Compound	Symmetry	Method	Remark	Result
Zn3HgSe4	No. 8	GGA-PBEsol	-	unit cell volume 382.0 Å³; number of formula units Z 2; volume per atom 23.87 Å³
Ga2LiCo3	No. 123	r2SCAN+rVV10	doubtful	volume of the unit cell 67.95 Å³; number of atoms in the cell 6
rock-salt indium arsenide	No. 225	SevenNet-l3i5 (machine-learned potential)	-	volume of the unit cell (8 atoms) 190.9 Å³
Cd4RbP2As	No. 123	AM05	-	volume of the unit cell 206.4 Å³; number of atoms in the cell 8
LiNaCs2H4O4	No. 8	GGA-PBEsol	-	volume of the unit cell 397.6 Å³; number of atoms in the cell 24
InPdLi2	No. 216	GGA-PBE	-	unit-cell volume (Z = 4) 263.1 Å³; volume per atom 16.45 Å³
PbZrCa2O6	No. 146	HSE	-	volume of the unit cell (hexagonal axes, 30 atoms) 406.7 Å³; volume per atom 13.56 Å³
MnTl6I8	No. 162	r2SCAN+U+rVV10	-	unit cell volume 593.9 Å³; number of atoms in the cell 15
Zr3TiO8	No. 25	GGA-PBE	-	conventional cell volume 135.5 Å³; number of atoms in the cell 12
Sc3InN2	P63/mmc	PET-OMat-S (machine-learned potential)	-	unit cell volume 184.5 Å³; number of formula units Z 2; volume per atom 15.37 Å³
Cr2Ti4Ba3O15	No. 5	PBE+U	-	volume of the unit cell (Z = 2) 617.3 Å³
CoGeH3	No. 63	rev-vdW-DF2	-	volume of the conventional unit cell (Z = 4) 179.6 Å³